DFT results

* In4GaAs2Sb3 [R3m, rhombohedral]: DFT-LDA volume 30.1 Å³ per atom
* Pd5Cu2Te [I4/mmm, tetragonal]: r²SCAN (remark: metallic, and in good metals electrons carry most of the heat) bulk over shear modulus 3.48, longitudinal sound speed 4.49 km/s, transverse sound speed 2.05 km/s, mean sound speed 2.31 km/s, Debye temperature 279 K, minimum lattice thermal conductivity 0.79 W/(m K)